Calculated properties

| Formula | Space group | Functional | Result |
|---|---|---|---|
| BeMg₂TeSeS | Cm | r2SCAN+D4 | unit cell volume 569.2 Å³; number of formula units Z 4 |
| LiSrAs | Pnma | vdW-DF-cx | unit-cell volume 273.2 Å³; number of formula units Z 4 |